Calculated properties

Rh2BaGe2 in I4/mmm, No. 139 was studied in PBEsol, where its computed band gap equals 0.00 eV.
Sn3Pb7 in C2/m, No. 12 (+2% biaxial strain in the (001) plane, other dimensions held) was studied in r²SCAN, where its computed band gap equals 0.00 eV.
Within HSE06, Cu3Ba2S5 in Cmmm, No. 65 (+3% biaxial strain in the (001) plane, other dimensions held) is found to have a computed band gap of 0.00 eV.
Within HSE06, C24H30B2N2O2 in P-1, No. 2 is found to have a computed band gap of 2.41 eV.
Within HSE06, AuCs4ICl2 in I4/mmm, No. 139 is found to have a computed band gap of 3.91 eV.
Ta2TbSmNd4N8 in C2/m, No. 12 was studied in r²SCAN (remark: 4f levels left out), where its computed band gap equals 0.00 eV.
AlPdSc in P-62m, No. 189 was studied in r²SCAN, where its computed band gap equals 0.00 eV.
ordered Mg0.2Cd0.8Te in I-4m2, No. 119 was studied in HSE06, where its computed band gap equals 1.80 eV.
Within r²SCAN, InCa2SbN4 in Pmn21, No. 31 is found to have a computed band gap of 1.24 eV.
Within HISS, ScBaSiF in P4/nmm, No. 129 (-0.75% biaxial strain in the (100) plane) (remark: doubtful: the k-points may have missed a band edge, or a crossing of bands) is found to have a computed band gap of 1.56 eV.
Within r²SCAN, Y10Si3Se7 in C2/m, No. 12 is found to have a computed band gap of 0.00 eV.
In12Pd7La2 in P-6, No. 174 was studied in r²SCAN, where its computed band gap equals 0.00 eV.
MnNaSb2 in P4/nmm, No. 129 was studied in LDA (remark: doubtful: it relaxed to a cell whose proportions differ from the given one's by over 8%), where its computed band gap equals 0.00 eV.
calcium metagermanate perovskite in Pnma, No. 62 (-2.25% biaxial strain in the (100) plane) was studied in evGW0@PBEsol, where its computed band gap equals 4.80 eV.
Within HSE06, CdO2Cl2 in C2/m, No. 12 is found to have a computed band gap of 4.93 eV.
Within HSE06, GaSiCN in P3m1, No. 156 is found to have a computed band gap of 3.93 eV.
Within HSE06, TiRh7 in Fm-3m is found to have a computed band gap of 0.00 eV.
AlZnBa2 in Imm2, No. 44 (-0.75% biaxial strain in the (100) plane) was studied in r2SCAN+SOC, where its computed band gap equals 0.00 eV.
Within r²SCAN, ordered Y2S2.5Te0.5 in C2/m, No. 12 is found to have a computed band gap of 0.68 eV.
CaZnMnF6 in P-31c was studied in HSE06, where its computed band gap equals 5.17 eV.
Within HSE06, Sr2Mn2CmO7 in I4mm, No. 107 is found to have a computed band gap of 0.00 eV.
an InPt2Y2(100) slab in P4/mbm, No. 127 (15.4 Å film) was studied in HSE06, where its computed band gap equals 0.00 eV.
Within PBEsol, Y2S2Se in Immm, No. 71 (+6.75% shear strain between [010] and [100]) is found to have a computed band gap of 1.59 eV.
Zn2PtO4 in Cmmm was studied in PBE0-1/3, where its computed band gap equals 4.73 eV.